r2SCAN run on CaPb4S5 (I4/m) finished: cell volume = 521.3 Å³, number of formula units Z = 2, volume per atom = 26.06 Å³
r2SCAN run on HZO (HfZrO4) (I-4m2) finished: unit cell volume = 170.2 Å³, number of atoms in the cell = 12
PBEsol run on Si4GeSn3 (P2) finished: conventional cell volume (8 atoms) = 202.4 Å³
r2SCAN+rVV10 run on C12H13NO2 (P2_1) finished: unit-cell volume (Z = 2) = 499.5 Å³
PBEsol run on TiNbC (P3m1) finished: cell volume V (Z = 1) = 39.63 Å³
GFN1-xTB (tight binding) run on wurtzite indium arsenide (P6_3mc) finished: conventional cell volume (Z = 2) = 112.4 Å³
PBEsol run on Mg2ZnSi2 (P2/c) finished: unit cell volume (10 atoms) = 185.9 Å³, volume per atom = 18.59 Å³
optB88-vdW run on alpha-tin monoxide finished: unit cell volume = 78.84 Å³, number of atoms in the cell = 4